When MgScO(BO3) (Pnma) (at 300 K) is calculated with r²SCAN, the median free path (heat carriers) is 23 nm, the median speed (heat carriers) is 4.0 km/s and the median lifetime (heat carriers) is 4.7 ps.